{"compound": "orthorhombic ZnBeS2", "space_group": "No. 33", "method": "DFT (r2SCAN)", "largest squared electromechanical coupling factor for thickness-shear vibration [%]": 0.1, "highest e31,f under substrate clamping [C m⁻²]": 0.06, "maximum piezoelectric energy-harvesting figure of merit (FOM) [GPa]": 0.1}
{"compound": "trigonal CaZn7O8", "space_group": "No. 156", "method": "DFT (r2SCAN)", "largest squared electromechanical coupling factor for thickness-shear vibration [%]": 18.9, "highest e31,f under substrate clamping [C m⁻²]": 1.37, "maximum piezoelectric energy-harvesting figure of merit (FOM) [GPa]": 20.2}
{"compound": "orthorhombic KBi(SO4)Cl2", "space_group": "No. 19", "method": "DFT (r2SCAN)", "largest squared electromechanical coupling factor for thickness-shear vibration [%]": 2.6, "highest e31,f under substrate clamping [C m⁻²]": 0.22, "maximum piezoelectric energy-harvesting figure of merit (FOM) [GPa]": 0.52}
{"compound": "monoclinic Ag2In2GeS6", "space_group": "No. 9", "method": "DFT (r2SCAN)", "largest squared electromechanical coupling factor for thickness-shear vibration [%]": 2.8, "highest e31,f under substrate clamping [C m⁻²]": 0.23, "maximum piezoelectric energy-harvesting figure of merit (FOM) [GPa]": 0.62}
{"compound": "monoclinic AgScP2O7", "space_group": "No. 5", "method": "DFT (r2SCAN)", "largest squared electromechanical coupling factor for thickness-shear vibration [%]": 11.9, "highest e31,f under substrate clamping [C m⁻²]": 0.90, "maximum piezoelectric energy-harvesting figure of merit (FOM) [GPa]": 6.9}
{"compound": "tetragonal PbTeO3", "space_group": "No. 76", "method": "DFT (r2SCAN)", "largest squared electromechanical coupling factor for thickness-shear vibration [%]": 2.9, "highest e31,f under substrate clamping [C m⁻²]": 0.59, "maximum piezoelectric energy-harvesting figure of merit (FOM) [GPa]": 1.4}
{"compound": "cubic CuFeCr4S8", "space_group": "No. 216", "method": "r2SCAN+U and HSE06", "largest squared electromechanical coupling factor for thickness-shear vibration [%]": 0.0, "highest e31,f under substrate clamping [C m⁻²]": 0.03, "maximum piezoelectric energy-harvesting figure of merit (FOM) [GPa]": 0}
{"compound": "trigonal MgRhF6", "space_group": "No. 149", "method": "r2SCAN and HSE06", "largest squared electromechanical coupling factor for thickness-shear vibration [%]": 4.4, "highest e31,f under substrate clamping [C m⁻²]": 0.51, "maximum piezoelectric energy-harvesting figure of merit (FOM) [GPa]": 5.5}